First-principles data

Calculations on VPt2SSe5 in Cm, monoclinic with r²SCAN+D3(BJ) (remark: another spin order may be lower) yield a magnetic moment of 1.03 μB/formula unit.
With vdW-DF-cx, we obtain for Ba2PtCu in P63/mmc a magnetic moment of 0.00 μB/formula unit.